Calculated properties

DFT (r2SCAN) predicts that ScMg3Pt12 (space group P4/mmm) has a 450 nm reflectance of 67 %, a 550 nm reflectance of 64 %, a 633 nm reflectance of 55 % and a 650 nm reflectance of 56 %.
DFT (r2SCAN) gives CaScAu4Ga2 (space group R-3m, rhombohedral) a 450 nm reflectance of 54 %, a 550 nm reflectance of 66 %, a 633 nm reflectance of 74 % and a 650 nm reflectance of 75 %.
DFT (r2SCAN) predicts that AuSn4 (space group I4_1/a, tetragonal) has a 450 nm reflectance of 76 %, a 550 nm reflectance of 77 %, a 633 nm reflectance of 78 % and a 650 nm reflectance of 78 %.
DFT (r2SCAN) predicts that MgPt3B (space group C2, monoclinic) has a 450 nm reflectance of 51 %, a 550 nm reflectance of 53 %, a 633 nm reflectance of 58 % and a 650 nm reflectance of 58 %.
DFT (r2SCAN) predicts that Cu2Zn3 (space group P-3m1, trigonal) has a 450 nm reflectance of 51 %, a 550 nm reflectance of 74 %, a 633 nm reflectance of 80 % and a 650 nm reflectance of 81 %.
DFT (r2SCAN) gives YHf2Ru3 (space group P4/mmm, tetragonal) a 450 nm reflectance of 42 %, a 550 nm reflectance of 48 %, a 633 nm reflectance of 53 % and a 650 nm reflectance of 54 %.
DFT (r2SCAN) gives LaNiRhSbP (space group P4/nmm) a 450 nm reflectance of 40 %, a 550 nm reflectance of 39 %, a 633 nm reflectance of 42 % and a 650 nm reflectance of 43 %.
DFT (r2SCAN) gives CaYIr2Al (space group Imm2, orthorhombic) a 450 nm reflectance of 42 %, a 550 nm reflectance of 45 %, a 633 nm reflectance of 51 % and a 650 nm reflectance of 51 %.
r²SCAN+rVV10 gives black P a 450 nm reflectance of 38 %, a 550 nm reflectance of 35 %, a 633 nm reflectance of 36 % and a 650 nm reflectance of 36 %.
DFT (r2SCAN) predicts that Ca4PtCu3 (space group Pmm2) has a 450 nm reflectance of 49 %, a 550 nm reflectance of 58 %, a 633 nm reflectance of 57 % and a 650 nm reflectance of 56 %.
DFT (r2SCAN) predicts that Nb6Mo5Ga (space group Immm, orthorhombic) has a 450 nm reflectance of 56 %, a 550 nm reflectance of 60 %, a 633 nm reflectance of 63 % and a 650 nm reflectance of 63 %.
DFT (r2SCAN) predicts that CuAgAu4 (space group C2/m, monoclinic) has a 450 nm reflectance of 46 %, a 550 nm reflectance of 63 %, a 633 nm reflectance of 81 % and a 650 nm reflectance of 85 %.
DFT (r2SCAN) gives BaAu8Bi3 (space group P3m1, trigonal) a 450 nm reflectance of 58 %, a 550 nm reflectance of 60 %, a 633 nm reflectance of 62 % and a 650 nm reflectance of 63 %.
DFT (r2SCAN) predicts that Sc2Cu3 (space group Fdd2) has a 450 nm reflectance of 41 %, a 550 nm reflectance of 57 %, a 633 nm reflectance of 67 % and a 650 nm reflectance of 68 %.
DFT (r2SCAN) predicts that Ag5Al3 (space group P1, triclinic) has a 450 nm reflectance of 70 %, a 550 nm reflectance of 71 %, a 633 nm reflectance of 72 % and a 650 nm reflectance of 72 %.
DFT (r2SCAN) gives IrGa3 (space group Cmcm, orthorhombic) a 450 nm reflectance of 48 %, a 550 nm reflectance of 50 %, a 633 nm reflectance of 51 % and a 650 nm reflectance of 52 %.
DFT (r2SCAN) gives ScMgZnAl (space group Pmmm, orthorhombic) a 450 nm reflectance of 54 %, a 550 nm reflectance of 57 %, a 633 nm reflectance of 57 % and a 650 nm reflectance of 57 %.
DFT (r2SCAN) predicts that YNiIn5 (space group P4/mmm, tetragonal) has a 450 nm reflectance of 63 %, a 550 nm reflectance of 64 %, a 633 nm reflectance of 62 % and a 650 nm reflectance of 62 %.
DFT (r2SCAN) gives BaAg2BS4 (space group I-42m, tetragonal) a 450 nm reflectance of 17 %, a 550 nm reflectance of 10 %, a 633 nm reflectance of 9 % and a 650 nm reflectance of 10 %.
DFT (r2SCAN) gives Mg8PtGa2 (space group C2/m, monoclinic) a 450 nm reflectance of 74 %, a 550 nm reflectance of 73 %, a 633 nm reflectance of 71 % and a 650 nm reflectance of 71 %.
DFT (r2SCAN) gives TiTa2AlC2 (space group P6_3/mmc, hexagonal) a 450 nm reflectance of 46 %, a 550 nm reflectance of 51 %, a 633 nm reflectance of 52 % and a 650 nm reflectance of 53 %.
DFT (r2SCAN) predicts that Sc5Pd2Pt5 (space group C2/m, monoclinic) has a 450 nm reflectance of 37 %, a 550 nm reflectance of 50 %, a 633 nm reflectance of 58 % and a 650 nm reflectance of 59 %.
DFT (r2SCAN) predicts that SrLaZn2 (space group P4/mmm, tetragonal) has a 450 nm reflectance of 61 %, a 550 nm reflectance of 63 %, a 633 nm reflectance of 61 % and a 650 nm reflectance of 61 %.
DFT (r2SCAN) predicts that Zr2PdC (space group Cmcm, orthorhombic) has a 450 nm reflectance of 45 %, a 550 nm reflectance of 44 %, a 633 nm reflectance of 54 % and a 650 nm reflectance of 53 %.